Simulation summary

According to DFT (PBEsol), InGa4PSb4 [R3m] has a unit cell volume (hexagonal axes) of 839.5 Å³ and a number of formula units Z of 3.
At the r2SCANh level, triclinic Y₈AuIn₇O₂₄ [P1̄, #2] shows a volume of the conventional unit cell (Z = 1) of 519.2 Å³.
According to r2SCAN+rVV10, monoclinic Na₁₅Ba₁₂AgAs₁₆ [Cm, #8] has a unit cell volume (Z = 2) of 2402 Å³ and a volume per atom of 27.29 Å³.
According to r2SCAN meta-GGA, TaAl2 [Fddd] has a unit cell volume of 396.7 Å³ and a number of atoms in the cell of 24.